Computed values

BiY2SbO6 (R3) was studied in r2SCAN (remark: doubtful), where its unit cell volume (hexagonal axes, 30 atoms) equals 521.4 Å³.
Within r2SCAN+rVV10, IrNaS2 (R-3m) is found to have a unit cell volume (hexagonal axes, 12 atoms) of 209.9 Å³.
Within PET-OMat-S (machine-learned potential), Ni2CoFe2 (R-3m) is found to have a unit cell volume (hexagonal axes) of 167.1 Å³ and a number of formula units Z of 3.
ScBC (P6_3/mmc) was studied in r2SCAN, where its unit cell volume equals 53.58 Å³ and its number of atoms in the cell equals 6.
Within optB88-vdW, KBa (Pm-3m) is found to have a unit cell volume of 130.3 Å³, a number of formula units Z of 1 and a volume per atom of 65.13 Å³.
GaMnInBr6 (P312) was studied in MS2, where its unit cell volume (9 atoms) equals 286.7 Å³.
Within PBE, rutile vanadium dioxide (P4_2/mnm) is found to have a unit cell volume of 59.55 Å³ and a number of formula units Z of 2.
Within MS-PBEl, alpha-cesium antimony chloride (P-3m1) is found to have a unit cell volume (14 atoms) of 529.0 Å³.
Within r2SCAN, Ga6S7 (P2_1/m) is found to have a unit cell volume of 521.8 Å³, a number of formula units Z of 2 and a volume per atom of 20.07 Å³.
Within EAM (force field), PdAu (P-6m2) is found to have a unit cell volume (Z = 1) of 31.80 Å³.
wurtzite-stannite CdLi2GeS4 was studied in r2SCAN+rVV10, where its unit cell volume equals 335.7 Å³, its number of atoms in the cell equals 16 and its volume per atom equals 20.98 Å³.
Within PBEsol, Sn3Cu4SiP8 (C2) is found to have a unit cell volume of 635.9 Å³ and a number of formula units Z of 2.
tantalum digermanide (TaGe2) (I4/mmm) was studied in LDA, where its unit cell volume equals 93.22 Å³, its number of formula units Z equals 2 and its volume per atom equals 15.54 Å³.
Within HSE06, Na2Li2SrP2 (R-3m) is found to have a unit cell volume (hexagonal axes, Z = 3) of 436.0 Å³ and a volume per atom of 20.76 Å³.
Na4KRbH6 (C2/m) was studied in MACE-MPA-0 (machine-learned potential), where its unit cell volume (Z = 2) equals 428.4 Å³.
BiNa2SbO4 (C2) was studied in MACE-MPA-0 (machine-learned potential), where its unit cell volume equals 257.6 Å³ and its number of formula units Z equals 2.
Cu3Au4Ru (Pmmm) was studied in r2SCAN, where its unit cell volume equals 119.2 Å³ and its number of formula units Z equals 1.
Within r2SCAN+rVV10, In8SeSTe6 (Cmm2) is found to have a unit cell volume of 992.2 Å³ and a number of atoms in the cell of 32.
Within PBEsol, ZnGaAlO4 (Imma) is found to have a unit cell volume (Z = 4) of 278.4 Å³.
Within MACE-MPA-0 (machine-learned potential), Nb2CaBaO6 (P4/mmm) is found to have a unit cell volume (10 atoms) of 137.1 Å³.
Within r2SCAN+U, NiMnF6 (I4/m) is found to have a unit cell volume of 205.9 Å³ and a number of formula units Z of 2.
Within GFN1-xTB (tight binding), Ag7Ge (Fm-3m) is found to have a unit cell volume of 597.0 Å³, a number of atoms in the cell of 32 and a volume per atom of 18.65 Å³.
V2Zn2FeO8 (Cmce) was studied in PBE+U, where its unit cell volume (Z = 4) equals 615.2 Å³.
Within PET-OMat-S+D3(BJ) (machine-learned potential), SnSSe (P63mc) is found to have a unit cell volume (6 atoms) of 145.1 Å³.